{"compound": "AlVO4 (aluminum orthovanadate)", "space_group": "R32", "method": "r2SCAN+rVV10", "volume of the conventional unit cell (hexagonal axes) [Å³]": 683.6, "number of atoms in the cell": 36}
{"compound": "HfSi2N4", "space_group": "Pm", "method": "PET-MAD-S 1.6 (machine-learned potential)", "volume of the conventional unit cell [Å³]": 168.1, "number of atoms in the cell": 14}
{"compound": "Sn5C4Ge", "space_group": "Cm", "method": "DFT-LDA", "volume of the conventional unit cell (20 atoms) [Å³]": 342.7, "volume per atom [Å³]": 17.14}
{"compound": "Lu2S7Si2", "space_group": "C2/m", "method": "r2SCAN meta-GGA", "volume of the conventional unit cell [Å³]": 520.1, "number of atoms in the cell": 22, "volume per atom [Å³]": 23.64}
{"compound": "ZnSnAs2 (zinc tin arsenide)", "space_group": "R3m", "method": "PET-OMat-S (machine-learned potential)", "volume of the conventional unit cell (hexagonal axes) [Å³]": 316.4, "number of atoms in the cell": 12, "volume per atom [Å³]": 26.37}
{"compound": "Fe2CoNi", "space_group": "P4mm", "method": "DFT (PBEsol)", "volume of the conventional unit cell (12 atoms) [Å³]": 129.4}
{"compound": "BiFeO6SrTi", "space_group": "R3", "method": "r2SCAN meta-GGA", "volume of the conventional unit cell (hexagonal axes, 30 atoms) [Å³]": 371.1}
{"compound": "In2Mg2Ni", "space_group": "I41/amd", "method": "r2SCAN meta-GGA", "volume of the conventional unit cell [Å³]": 407.8, "number of formula units Z": 4, "volume per atom [Å³]": 20.39}